Calculated properties

Calculations on Sc6MnGa5 in Immm, No. 71 with DFT (r2SCAN) yield a unit-cell volume of 449.8 Å³ and a number of formula units Z of 2.
Calculations on CsInS2 in R-3m, No. 166 with DFT (r2SCAN) yield a unit-cell volume (hexagonal axes, 12 atoms) of 324.5 Å³.
Calculations on Ta3NbRe2 in P4/mmm, No. 123 with HISS yield a unit-cell volume of 99.96 Å³ and a number of formula units Z of 1.
Calculations on BaCrP2O7 in P-1, No. 2 with r2SCAN+U yield a unit-cell volume (Z = 2) of 293.0 Å³ and a volume per atom of 13.32 Å³.
With DFT (PBEsol), we obtain for CdB4Sn in Pmmm a unit-cell volume of 68.40 Å³, a number of atoms in the cell of 6 and a volume per atom of 11.40 Å³.
Calculations on SnO2 in Cc, No. 9 with DFT (r2SCAN) yield a unit-cell volume (Z = 8) of 536.0 Å³ and a volume per atom of 22.33 Å³.
With DFT (r2SCAN), we obtain for AgInAt4 in I-4 a unit-cell volume (12 atoms) of 554.3 Å³.
Calculations on Tl2MnVF7 in Imma, No. 74 with PBE+U yield a unit-cell volume of 748.0 Å³, a number of atoms in the cell of 44 and a volume per atom of 17.00 Å³.
With DFT (PBE), we obtain for TmNiB2 in Pnma a unit-cell volume of 182.2 Å³ and a number of atoms in the cell of 16.
Calculations on Hf2Mn3Ir in R-3m with DFT (r2SCAN) yield a unit-cell volume (hexagonal axes) of 286.7 Å³, a number of atoms in the cell of 18 and a volume per atom of 15.93 Å³.
With PET-OMat-S (machine-learned potential), we obtain for NaIn3As2Te2 in P-4m2 a unit-cell volume (8 atoms) of 274.5 Å³.
With r2SCAN+D3(BJ), we obtain for Ba2SrCaTe4 in Cmmm, No. 65 a unit-cell volume of 627.1 Å³ and a number of atoms in the cell of 16.
Calculations on Ti6CrMn2Ir3 in Cmmm, No. 65 with PET-OMat-S (machine-learned potential) yield a unit-cell volume (24 atoms) of 341.3 Å³ and a volume per atom of 14.22 Å³.
With hybrid DFT (HSE06), we obtain for Sc5AsTe4 in Immm, No. 71 a unit-cell volume (Z = 2) of 482.9 Å³.
Calculations on LiPTeO6 in Imma, No. 74 with DFT (r2SCAN) yield a unit-cell volume of 414.0 Å³ and a number of atoms in the cell of 36.
Calculations on TaSiP in P4/nmm with HSE03 yield a unit-cell volume of 89.88 Å³ and a number of atoms in the cell of 6.
With DFT (PBEsol), we obtain for Ag5Al7 in Amm2, No. 38 a unit-cell volume (Z = 2) of 390.8 Å³.
Calculations on ZnGeSe in P3m1, No. 156 with WC yield a unit-cell volume (Z = 1) of 57.13 Å³.
Calculations on Ir4Si3 in P-3m1 with DFT (r2SCAN) yield a unit-cell volume of 206.5 Å³ and a number of atoms in the cell of 14.
With PBE0, we obtain for AgCd2InS4 in I-42m a unit-cell volume (Z = 2) of 401.6 Å³.
With DFT (r2SCAN), we obtain for PtRhO4 in P21/c a unit-cell volume (Z = 2) of 126.5 Å³.
Calculations on CsSc2ZrSbTe3 in R3m with DFT (r2SCAN) yield a unit-cell volume (hexagonal axes) of 727.0 Å³, a number of atoms in the cell of 24 and a volume per atom of 30.29 Å³.
With PET-OMat-S (machine-learned potential), we obtain for Ag5Al3 in C2, No. 5 a unit-cell volume of 270.8 Å³ and a number of formula units Z of 2.
With r2SCAN+U+rVV10, we obtain for TiOBr in Pmmn, No. 59 a unit-cell volume of 113.2 Å³, a number of formula units Z of 2 and a volume per atom of 18.86 Å³.